## trigonal CsFeAlH6 (No. 164)
r2SCAN+rVV10 results
E_f: -0.20 eV atom⁻¹

## Cs2Rb2OI2 (I4/mmm)
r2SCAN+rVV10 results
Cs 5p electron count per atom (filled states): 6.0
cesium 5p band centre (filled states only, valence band top at zero): -9.28 eV
Rb 4p electron count per atom (filled states): 6.0
rubidium 4p band centre (filled states only, valence band top at zero): -11.45 eV
O 2p electron count per atom (filled states): 5.5
oxygen 2p band centre (filled states only, valence band top at zero): -0.39 eV

## orthorhombic Ba7Al4Sb9(010) slab (No. 59), top layer Ba, then Sb and Ba2AlSb2
r2SCAN+rVV10 results
WF: 2.74 eV

## In7GeIrO8 (F-43m), electrons
r2SCAN+SOC results
remark: The undoped crystal's own electrons and holes change the coefficient by 10 μV/K or more up to 10¹⁸ per cm³ at 900 K, and the second set's often at heavier doping and lower temperature too. Those values hang on the gap, and on giving electrons and holes the same relaxation time. r2SCAN usually makes a gap too narrow. HSE06 gives these bands a gap of 1.29 eV
S (300 K, doping 1e+18 cm⁻³): -233 μV/K
S (300 K, doping 1e+19 cm⁻³): -83 μV/K
S (300 K, doping 1e+20 cm⁻³): -26 μV/K

## ScTiIr2 (P4/mmm), 193Ir Mössbauer spectrum
r²SCAN results
Ir IS vs. Ir metal: 1.28 mm/s

## GdMnO3 (Pnma)
r2SCAN+U results
ρ_calc: 7.41 g/cc
E_compound − E_competing phases: -40 meV per atom

## orthorhombic CdAlSbS(010) slab (No. 29)
r²SCAN results
surface energy σ: 0.29 J/m²

## tetragonal MgCd2HgS4 (No. 121)
PET-OMAD-S (machine-learned potential) results
K_0: 58 GPa

## MgSeO4 (Cmce)
r2SCAN shifted to the HSE06 gap results
threshold energy for direct absorption of 1 per micrometer: 5.97 eV
calculated onset–gap separation (E_onset − E_gap): 0.74 eV
threshold energy for direct absorption of 10 per micrometer: 6.44 eV
α_direct at λ = 589 nm: 0.00 per μm
photovoltaic efficiency limit of a 0.5 μm film from direct optical transitions: 0.0 %

## cubic Rb2TiF6 (Fm-3m)
r2SCAN+SOC results
SOC-corrected r2SCAN band gap: 5.64 eV

## CoSb2-type iridium dinitride, -0.75% isotropic strain within the (100) plane
r²SCAN results
calculated band-gap energy: 0.43 eV

## CuAu-ordered copper indium disulfide (No. 115)
PET-OMAD-S (machine-learned potential) results
second-order elastic constant C44: 32.19 GPa
ν_H: 0.355
aggregate compressional wave velocity V_P: 4.638 km s⁻¹
transverse sound velocity v_t of the polycrystalline aggregate: 2.201 km s⁻¹
Debye characteristic temperature from elastic data: 268.2 K
measured: CuInS2 (I-42d): Debye temperature = 264 K (bulk)

## film of NbAu2(10-10) on triclinic HfZrO4(110) [baddeleyite (110)]
r2SCAN+rVV10 results
remark: this method failed a lab check: work of separation
ideal work of separation: 2.51 J/m²

## orthorhombic Cu11P3 (No. 38)
r²SCAN results
optical absorption per unit volume of a small spherical particle in water between 400 and 700 nm: 15 μm²/μm³
optical absorption per unit volume of a small spherical particle in water between 700 and 1350 nm: 4.4 μm²/μm³

## Cs11BaYZr5As12 (P1)
an independent-particle absorption spectrum (r2SCAN, shifted to HSE06's gap) results
optical absorption edge taken at α = 1 μm⁻¹: 1.49 eV
long-wavelength birefringence in the independent-particle approximation: 0.551
variation of the optical absorption onset with polarisation: 0.44 eV
independent-particle refractive index in the long-wavelength limit: 2.50
high-frequency dielectric constant ε_∞ in the independent-particle approximation: 6.26
theoretical maximum solar cell efficiency for a film 100 nm thick: 23.3 %

## chalcopyrite copper gallium ditelluride, +3% axial strain along [100] at fixed cross-section
r²SCAN results
energy relative to the unstrained structure: 5.852 meV per atom
uniaxial stress (tension positive): 2.252 GPa

## monoclinic Tl2Ca2US6 (No. 12)
r2SCAN+rVV10 shifted to the HSE06 gap results
calculated onset–gap separation (E_onset − E_gap): 0.45 eV
threshold energy for direct absorption of 10 per micrometer: 2.97 eV
α_direct at λ = 589 nm: 0.00 per μm
photovoltaic efficiency limit of a 0.5 μm film from direct optical transitions: 9.3 %

## orthorhombic Nd2CuO4 (neodymium copper oxide) (No. 64)
r2SCAN+U results
Nd 5d electron count per atom (filled states): 1.3
neodymium 5d band centre (filled states only, valence band top at zero): -3.12 eV
Cu 3d electron count per atom (filled states): 9.2
copper 3d band centre (filled states only, valence band top at zero): -3.55 eV
O 2p electron count per atom (filled states): 5.0
oxygen 2p band centre (filled states only, valence band top at zero): -2.73 eV

## tetragonal Tl4HgI6 (tetrathallium mercury hexaiodide) (No. 128)
r2SCAN+rVV10 results
energy above the hull (EAH): 0.0 meV per atom
energy of cohesion: 2.36 eV atom⁻¹
ρ_calc: 7.32 g/cc
spin-orbit-corrected formation energy per atom: -0.575 eV atom⁻¹

## beta-niobium(V) oxynitride(11-1) slab, top layer O, then N
r²SCAN results
surface energy σ: 1.32 J/m²

## Ti2GaC MAX phase (P63/mmc), W substituting for Ti, 1 in 16
r²SCAN results
cell length a: 3.067 Å
c-axis length: 13.29 Å
⟨d⟩ from the doped site to its 3 NNs: 2.088 Å
relative change in mean atomic volume: -0.560 %

## monoclinic Pd3Au2In2 (No. 12)
r²SCAN results
optical absorption per unit volume of a small spherical particle in water between 400 and 700 nm: 24 μm²/μm³
optical absorption per unit volume of a small spherical particle in water between 700 and 1350 nm: 4.8 μm²/μm³

## monoclinic Cu2NiSiO5 (No. 12)
r2SCAN+U results
√⟨u²⟩ per Cartesian component for Cu at 0 K: 0.042 Å
√⟨u²⟩ per Cartesian component for Ni at 0 K: 0.041 Å
√⟨u²⟩ per Cartesian component for Si at 0 K: 0.041 Å
√⟨u²⟩ per Cartesian component for O at 0 K: 0.054 Å

## monoclinic ordered Sn0.5Ge0.5S2 (No. 10)
Boltzmann equation in r2SCAN+rVV10 results
relative coherence contribution to the lattice thermal conductivity at room temperature (BTE, r2SCAN): 2.56 %
ratio of the largest to the smallest principal lattice thermal conductivity at room temperature in r2SCAN with van der Waals interactions: 5.05
r2SCAN BTE phonon thermal conductivity κ_ph in the direction of poorest heat conduction at room temperature: 1.89 W m⁻¹ K⁻¹
mean relative phonon linewidth at room temperature (dispersion-corrected r2SCAN): 2.6 %
direction-averaged lattice contribution to the thermal conductivity at room temperature from Boltzmann transport theory at the r2SCAN level: 6.78 W m⁻¹ K⁻¹